Calculated properties

Within HSE06+D3, SiCl3 [R-3, #148] (sheared by +1.5% between the [1-100] and [11-20] axes) (remark: doubtful) is found to have a hole effective mass (harmonic mean over directions) of 2.430 m_0.

Within r²SCAN, Sc3InSe6 [R3, #146] is found to have a hole effective mass (harmonic mean over directions) of 0.380 m_0.